We ran HSE03 on tetragonal FeNi3 (I4/mmm, no. 139) and found that its volume of the conventional unit cell is 90.05 Å³ and its number of formula units Z is 2.